AlS (R3m); r²SCAN+D4; volume of the conventional unit cell (hexagonal axes, Z = 6): 262.8 Å³